{"formula": "Mg6InGa6", "sg": "No. 71", "xc": "r²SCAN", "400–700 nm absorption cross section per volume of a sphere in water in the small-particle limit [μm²/μm³]": 6.6, "700–1350 nm absorption cross section per volume of a sphere in water in the small-particle limit [μm²/μm³]": 1.2}
{"formula": "MgPd6Ga5", "sg": "No. 65", "xc": "r²SCAN", "400–700 nm absorption cross section per volume of a sphere in water in the small-particle limit [μm²/μm³]": 32, "700–1350 nm absorption cross section per volume of a sphere in water in the small-particle limit [μm²/μm³]": 2.7}
{"formula": "LaPd7Bi2", "sg": "No. 139", "xc": "r²SCAN", "400–700 nm absorption cross section per volume of a sphere in water in the small-particle limit [μm²/μm³]": 15, "700–1350 nm absorption cross section per volume of a sphere in water in the small-particle limit [μm²/μm³]": 6.0}
{"formula": "BaScSi", "sg": "No. 129", "xc": "r²SCAN", "400–700 nm absorption cross section per volume of a sphere in water in the small-particle limit [μm²/μm³]": 14, "700–1350 nm absorption cross section per volume of a sphere in water in the small-particle limit [μm²/μm³]": 5.7}
{"formula": "TaPd12Sn3", "sg": "P4/mmm", "xc": "r²SCAN", "400–700 nm absorption cross section per volume of a sphere in water in the small-particle limit [μm²/μm³]": 12, "700–1350 nm absorption cross section per volume of a sphere in water in the small-particle limit [μm²/μm³]": 2.6}
{"formula": "Pd3Pt2Zn", "sg": "No. 65", "xc": "r²SCAN", "400–700 nm absorption cross section per volume of a sphere in water in the small-particle limit [μm²/μm³]": 15, "700–1350 nm absorption cross section per volume of a sphere in water in the small-particle limit [μm²/μm³]": 2.8}
{"formula": "Zr8Al", "sg": "No. 139", "xc": "r²SCAN", "400–700 nm absorption cross section per volume of a sphere in water in the small-particle limit [μm²/μm³]": 15, "700–1350 nm absorption cross section per volume of a sphere in water in the small-particle limit [μm²/μm³]": 4.1}
{"formula": "LaRh3P", "sg": "I4mm", "xc": "r²SCAN", "400–700 nm absorption cross section per volume of a sphere in water in the small-particle limit [μm²/μm³]": 13, "700–1350 nm absorption cross section per volume of a sphere in water in the small-particle limit [μm²/μm³]": 3.9}
{"formula": "CaYPt", "sg": "No. 62", "xc": "r²SCAN", "400–700 nm absorption cross section per volume of a sphere in water in the small-particle limit [μm²/μm³]": 28, "700–1350 nm absorption cross section per volume of a sphere in water in the small-particle limit [μm²/μm³]": 6.4}
{"formula": "TaW3", "sg": "No. 71", "xc": "r²SCAN", "400–700 nm absorption cross section per volume of a sphere in water in the small-particle limit [μm²/μm³]": 12, "700–1350 nm absorption cross section per volume of a sphere in water in the small-particle limit [μm²/μm³]": 4.3}
{"formula": "La2FeGa6", "sg": "No. 225", "xc": "r²SCAN", "400–700 nm absorption cross section per volume of a sphere in water in the small-particle limit [μm²/μm³]": 12, "700–1350 nm absorption cross section per volume of a sphere in water in the small-particle limit [μm²/μm³]": 4.7}
{"formula": "SrCaPtAu", "sg": "F-43m", "xc": "r²SCAN", "400–700 nm absorption cross section per volume of a sphere in water in the small-particle limit [μm²/μm³]": 22, "700–1350 nm absorption cross section per volume of a sphere in water in the small-particle limit [μm²/μm³]": 11}